Cu9ZnAl2 (space group #123) by r2SCAN → formation energy -0.15 eV/atom